* CoCu₂ (I4/mmm, #139): PBEsol (remark: another spin order may be lower) total magnetization 1.63 μB per formula unit
* InTa₂Se₄ (P6₃/mmc, #194): r2SCAN+rVV10 total magnetization 0.00 μB per formula unit
* Bi₂OsO₆ (C2/c, #15): r²SCAN total magnetization 0.00 μB per formula unit
* Ge₂As₂Se₅ (P3̄m1, #164): optB86b-vdW total magnetization 0.00 μB per formula unit
* LiMg6CrO8 (P4/mmm): PBE (remark: other calculations of this phase find no net moment) total magnetization 3.00 μB per formula unit
* sodium hexafluoroantimonate (NaSbF₆) (R3̄, #148): r²SCAN total magnetization 0.00 μB per formula unit
* Sc₂Al₂C₃ (R3̄m, #166): HSE06 total magnetization 0.00 μB per formula unit
* Ca2ZnHfO5 (Pnma): r²SCAN total magnetization 0.00 μB per formula unit
* TiVO4 (I-4m2): PBEsol total magnetization 0.98 μB per formula unit
* POI2Br (C2/m): rev-vdW-DF2 total magnetization 0.00 μB per formula unit
* Ta₂Co₃NiSi₄ (P4̄m2, #115): PBEsol (remark: another spin order may be lower) total magnetization 0.60 μB per formula unit
* dimanganese antimonide (Mn₂Sb) (P4/nmm, #129): RPBE (remark: not the ground state) total magnetization 5.25 μB per formula unit